DFT results

With r2SCAN, we obtain for triclinic Rb$_{5}$AuSn$_{4}$ [P$\bar{1}$, No. 2] a theoretical density of 4.10 g/cm³, a formation energy with respect to competing phases of 33 meV atom⁻¹ and a cohesive energy per atom of 2.35 eV/atom.